First-principles data

Task: estimate the PET-OMat-S (machine-learned potential) result for WPtCu (space group I4mm, no. 107).
Answer: elastic constant C11 200.0 GPa, elastic constant C12 291.0 GPa, elastic constant C13 220.6 GPa, elastic constant C33 362.8 GPa and elastic constant C44 122.0 GPa

Q: What does DFT (r2SCAN) give for PbZn3Te4 (space group I-42m, no. 121)?
A: The elastic constant C11 is 54.78 GPa, the elastic constant C12 is 35.29 GPa, the elastic constant C13 is 35.41 GPa, the elastic constant C33 is 50.14 GPa and the elastic constant C44 is -2.32 GPa.

Q: What does DFT-PBEsol give for RuNiSi (space group P4/nmm, no. 129) (remark: doubtful: the cell is unstable against strain in DFT)?
A: The elastic constant C11 is 251.0 GPa, the elastic constant C12 is 270.5 GPa, the elastic constant C13 is 194.8 GPa, the elastic constant C33 is 395.0 GPa and the elastic constant C44 is 85.36 GPa.

Task: estimate the PET-OMAD-S (machine-learned potential) result for BaYIn2 (space group P4/mmm, no. 123).
Answer: elastic constant C11 41.19 GPa, elastic constant C12 42.25 GPa, elastic constant C13 28.17 GPa, elastic constant C33 68.67 GPa and elastic constant C44 27.20 GPa

Task: estimate the PET-OMat-S (machine-learned potential) result for W2MnRu (space group Fm-3m, no. 225) (remark: doubtful: the cell is unstable against strain in DFT).
Answer: elastic constant C11 194.9 GPa, elastic constant C12 274.2 GPa and elastic constant C44 74.64 GPa

Q: What does MACE-MPA-0 (machine-learned potential) give for Ba2CoPO6 (space group Fm-3m, no. 225) (in the Sr2CoPO6 lattice)?
A: The elastic constant C11 is 197.6 GPa, the elastic constant C12 is 215.4 GPa and the elastic constant C44 is 137.9 GPa.

Task: estimate the DFT-PBEsol result for CsNaHgF6 (space group P312, no. 149) (remark: doubtful: the cell is unstable against strain in DFT).
Answer: elastic constant C11 -67.40 GPa, elastic constant C12 113.3 GPa, elastic constant C13 13.87 GPa, elastic constant C33 23.85 GPa, elastic constant C44 5.52 GPa and arithmetic mean of the Voigt and Reuss shear moduli 5.99 GPa

Task: estimate the PET-OMat-S (machine-learned potential) result for CsZn4N2As (space group P4/mmm, no. 123).
Answer: elastic constant C11 131.8 GPa, elastic constant C12 24.70 GPa, elastic constant C13 22.04 GPa, elastic constant C33 71.61 GPa and elastic constant C44 -3.25 GPa

Task: estimate the DFT (r2SCAN) result for inverse spinel cobalt ferrite (space group Imma, no. 74) (remark: in the model cell's axes, which needn't be the real crystal's).
Answer: elastic constant C11 316 GPa, elastic constant C12 132 GPa, elastic constant C13 149 GPa, elastic constant C33 266 GPa, elastic constant C44 73.0 GPa and elastic constant C66 55.4 GPa

Task: estimate the PET-OMat-S (machine-learned potential) result for Cd4ZnGaN2 (space group P-6m2, no. 187) (in the Co4ZnGaN2 lattice).
Answer: elastic constant C11 454.9 GPa, elastic constant C12 611.1 GPa, elastic constant C13 605.2 GPa, elastic constant C33 746.3 GPa and elastic constant C44 187.8 GPa

Q: What does hybrid DFT (HSE06) give for VNbC (space group R3m) (remark: doubtful: the cell is unstable against strain in DFT)?
A: The elastic constant C11 is 313.4 GPa, the elastic constant C12 is 150.1 GPa, the elastic constant C13 is 177.1 GPa, the elastic constant C33 is 315.5 GPa and the elastic constant C44 is -154.2 GPa.

Q: What does MEAM (force field) give for Mn3Co4 (space group I4/mmm, no. 139)?
A: The elastic constant C11 is 176.6 GPa, the elastic constant C12 is 189.0 GPa, the elastic constant C13 is 171.1 GPa, the elastic constant C33 is 199.0 GPa and the elastic constant C44 is 95.15 GPa.